RPA+ on HSE06's orbitals run on moly disulfide, H interstitial migration, bulk 2H, -1 charge state (remark: The program warned of gap_may_close; this method missed its lab check) finished: migration energy within the (0 0 1) plane = 0.38 eV
HSE run on gallium monoarsenide, W interstitial migration, zinc-blende, +2 charge state, unpaired electrons: 2 (remark: The search reached its limit of time before it had tried every likely hop, so a lower path is likelier than usual; If the spin changes on the way, to 4 unpaired electrons, the barrier in r2SCAN could be as low as 1.17 eV; If the spin changes on the way, to 4 unpaired electrons, the barrier in HSE06 could be as low as 1.24 eV) finished: migration barrier in all three dimensions = 1.49 eV
HSE06 on a learned potential's paths run on orthorhombic dinickel orthosilicate (Pnma), Ni interstitial migration, ion charge: 2, path: the easiest finished: migration energy barrier = 0.87 eV
HSE06 on a learned potential's paths run on rhombohedral copper scandium oxide, Cu vacancy migration, ion charge: 1, path: the easiest finished: migration energy barrier = 1.13 eV
HSE06 on a learned potential's paths run on tetragonal Ca₃Ga₂O₆ (calcium gallium oxide) (I4/mmm), O vacancy migration, ion charge: -2, path: the easiest finished: migration energy barrier = 0.50 eV
r²SCAN run on gallium monophosphide, B interstitial migration, zinc-blende, -1 charge state finished: migration barrier in all three dimensions = 0.90 eV
RPA+ on r2SCAN's orbitals run on InP, Cl migration by the interstitial mechanism, zinc-blende, charge +1 (remark: not checked against measurements) finished: migration barrier in all three dimensions = 1.22 eV
RPA+ on r2SCAN's orbitals run on titanium(IV) oxide, N interstitial migration, anatase, +3 charge state (remark: this method missed its lab check) finished: migration barrier in all three dimensions = 1.67 eV
HSE run on AlN, S migration by the interstitial mechanism, wurtzite, charge -2 (remark: r2SCAN's barrier changed by +0.35 eV from the smaller supercell to the larger, so it may not be converged in the cell's size; r2SCAN's value in the smaller cell, where this and the later corrections are taken, differs from the larger cell's by 0.38 eV; this method missed its lab check) finished: migration energy within the (0 0 1) plane = 1.03 eV
CCSD(T) embedded in RPA+ run on CsI, Cs migration by the vacancy mechanism, CsCl-type, charge -1 (remark: not checked against measurements) finished: Em (shortest jump, 4.62 Å) = 0.38 eV
HSE run on monoclinic indium gallium zinc oxide (P2/m), Co interstitial migration, ordered crystalline, +2 charge state, unpaired electrons: 3 finished: Em along [0 1 0] = 0.33 eV
r²SCAN run on ZnSe (F-43m), Ni migration by the interstitial mechanism, zinc-blende, charge +1, unpaired electrons: 1 (remark: The search reached its limit of time before it had tried every likely hop, so a lower path is likelier than usual) finished: energy barrier for three-dimensional migration = 0.14 eV